## Fe₂NiN (C222₁, #20)
r2SCAN results
unit cell volume (16 atoms): 164.8 Å³